NaMg5Ni2O8 (space group C2/m, #12)
functional: r2SCAN+U
volumetric mass density: 4.33 g/cc
formation energy ΔE_cp relative to the most competing phases: 22 meV/atom

NbTeCl (space group C2/m, #12)
functional: r2SCAN+D4
volumetric mass density: 5.68 g/cc
formation energy ΔE_cp relative to the most competing phases: 12 meV/atom
total DOS at the Fermi energy: 0.13 per eV per atom